Crystal; Space group; Functional; Remark; Bulk/shear modulus ratio; vl [km/s]; Transverse sound velocity [km/s]; Average speed of sound [km/s]; Debye temperature [K]; κ_min [W m⁻¹ K⁻¹]
TiRh3Ga2; Cmmm; r2SCAN; metallic, and in good metals electrons carry most of the heat; 3.10; 5.54; 2.63; 2.96; 366; 1.0